Computed values

We ran r2SCAN+rVV10 with HSE06 band edges on RuAl(110) on a MgF2(100) (rutile structure) substrate and found that its barrier height Φ_Bn is 2.85 eV. When c-BN(001) covered by ZrVSi is calculated with r2SCAN with HSE06 band edges (remark: this method failed its lab check), the barrier height Φ_Bn is 3.15 eV and the barrier height Φ_Bp is 2.63 eV. When RhTe(10-10) on a Ca3SiO(100) substrate is calculated with r2SCAN+rVV10 with HSE06 band edges (remark: this method failed a lab check: a barrier's change between two metals on one substrate), the barrier height Φ_Bn is 0.824 eV and the barrier height Φ_Bp is -0.270 eV. We ran r2SCAN with HSE06 band edges on AlGaN2(000-1) covered by PdSb (remark: this method failed its lab check) and found that its barrier height Φ_Bn is 2.01 eV and its barrier height Φ_Bp is 2.18 eV. When 1L-PtTe2 contacted by NiAl(110) is calculated with r2SCAN+rVV10 with HSE06 band edges (remark: this method failed a lab check: a barrier's change between two contacts, against spectra), the barrier height Φ_Bn is 0.855 eV and the barrier height Φ_Bp is -0.204 eV. When Aem2 Ta3S2(010) on Cmce BaSiN2(010) is calculated with r2SCAN+rVV10 with HSE06 band edges (remark: this method failed a lab check: a barrier's change between two metals on one substrate), the barrier height Φ_Bn is 3.71 eV and the barrier height Φ_Bp is 0.432 eV. When the a-B0.8Al0.2O1.5/GaN interface is calculated with r2SCAN with hybrid band edges (remark: a learned potential made the glass; this method failed a lab check: barrier for electrons), the conduction-edge offset (insulator relative to the semiconductor) is 4.449 eV. We ran r2SCAN+rVV10 with HSE06 band edges on Cu(111) on a Ca2SiO4(110) substrate (remark: this method failed a lab check: a barrier's change between two metals on one substrate) and found that its barrier height Φ_Bn is 4.99 eV and its barrier height Φ_Bp is 0.939 eV. When SiGe(110) covered by V is calculated with r2SCAN with HSE06 band edges, the barrier height Φ_Bn is 0.61 eV and the barrier height Φ_Bp is 0.42 eV. We ran r2SCAN+rVV10 with HSE06 band edges on Pm-3m TiRu(110) on F-43m ZnTe(110) (remark: this method failed a lab check: a barrier's change between two metals on one substrate) and found that its barrier height Φ_Bn is 0.391 eV and its barrier height Φ_Bp is 1.64 eV. When ThGe(100) on a FeSi(100) substrate is calculated with r2SCAN+rVV10 with HSE06 band edges (remark: this method failed a lab check: a barrier's change between two metals on one substrate), the barrier height Φ_Bn is 0.80 eV and the barrier height Φ_Bp is 0.66 eV. When Fm-3m PrH2(111) on Fm-3m K2Te(111) is calculated with r2SCAN+rVV10 with HSE06 band edges (remark: this method failed a lab check: a barrier's change between two metals on one substrate; 4f levels left out), the barrier height Φ_Bn is 0.0816 eV and the barrier height Φ_Bp is 2.70 eV.